First-principles data

Ag2AuSbTe4 (P2/m, #10) by r2SCAN+rVV10 => 4d-projected electron count per Ag site in the occupied bands 9.8, DOS-weighted average of E − EF over occupied Ag 4d states -4.62 eV, 5d-projected electron count per Au site in the occupied bands 9.7, DOS-weighted average of E − EF over occupied Au 5d states -4.23 eV, 5s-projected electron count per Sb site in the occupied bands 1.9, DOS-weighted average of E − EF over occupied Sb 5s states -9.17 eV
Li2MnO2 (P-3m1, #164) by r2SCAN+U => electron effective mass m* 0.51 mₑ
NbV4Mo (F-43m, #216) by DFT-r2SCAN => K0 213 GPa
CaMo2O7 (P21) by DFT-r2SCAN => upper bound on the polarization switching barrier 26.5 meV atom⁻¹, upper limit on the depth of the polar energy well 10.3 meV atom⁻¹, intrinsic coercive field Ec (upper bound) 170 MV/cm, energy of the nonpolar reference structure relative to the polar phase 10.3 meV atom⁻¹
niobium by PET-OMAD-S (machine-learned potential) => K0 147 GPa; vs experiment: bulk modulus = 170.2 GPa (300 K)
NaBeP (101) surface (P4/nmm, #129), 13.0 Å thick layer by PBEsol+D3(BJ) => conduction band minimum below the vacuum level 3.80 eV
Ga3AlP4 (P-43m, #215) by DFT-r2SCAN => temperature derivative of the conduction band minimum energy at 300 K without thermal expansion -0.17 meV/K, ZPR_c at fixed lattice constants -38 meV, CB edge energy shift ΔEc at 300 K excluding lattice expansion -71 meV
Ca3Al2Sb4 (C2/c, #15) by r2SCAN+rVV10 shifted to the HSE06 gap => calculated onset–gap separation (E_onset − E_gap) 0.84 eV, absorption threshold for vertical transitions at α = 10 μm⁻¹ 2.21 eV, absorption coefficient at 589 nm from direct transitions 8.5 per μm, ideal solar cell efficiency η (thickness L = 0.5 μm, direct absorption) 14.1 %
FeRuP (Pnma) by DFT-r2SCAN => ωp 1.59 eV, root mean square (RMS) electron velocity on the Fermi surface 1.52 ×10⁵ m/s, product of resistivity and mean free path 32.0 ×10⁻¹⁶ Ω m², lowest Drude plasma frequency 1.48 eV, ωp,max 1.67 eV, ρ × λ (best axis) 29.7 ×10⁻¹⁶ Ω m²
LaAgZn2Al (Imm2, #44) by DFT-r2SCAN => shortest Zn–Al distance 2.48 Å, shortest Ag–Al distance 2.59 Å, shortest Zn–Zn distance 2.60 Å, shortest La–Ag distance 3.38 Å
Ti2TaB6 (P6/mmm, #191) by DFT-r2SCAN => ωp 6.41 eV, root mean square (RMS) electron velocity on the Fermi surface 7.90 ×10⁵ m/s, product of resistivity and mean free path 9.68 ×10⁻¹⁶ Ω m², lowest Drude plasma frequency 6.38 eV, ωp,max 6.47 eV, ρ × λ (best axis) 9.45 ×10⁻¹⁶ Ω m²
platinum pernitride (Pa-3, #205), vacant Pt site, at the chemical potentials of the host's decomposition phases by r2SCAN with HSE06 band edges (remark: further charges may be stable) => formation energy with the Fermi level at midgap 3.99 eV